DFT results

Task: estimate the HSE06 result for the silver titanium fluoride Ag3TiF8 (C222).
Answer: sizes of the largest moments within atomic spheres (Ag) 0.27 μB and sizes of the largest moments within atomic spheres (F) 0.13 μB

Task: estimate the HSE06 result for the manganese tantalum vanadium oxide MnTaV2O8 (Cmmm).
Answer: sizes of the largest moments within atomic spheres (Mn) 3.39 μB and sizes of the largest moments within atomic spheres (V) 0.85 μB

Q: What does HSE06 give for the barium yttrium tungsten oxide Ba2YWO6 (P42/m)?
A: The sizes of the largest moments within atomic spheres (W) is 0.41 μB.

Task: estimate the HSE06 result for the rubidium manganese indium bromide Rb2MnInBr6 (Fm-3m).
Answer: sizes of the largest moments within atomic spheres (Mn) 4.46 μB and sizes of the largest moments within atomic spheres (In) 0.18 μB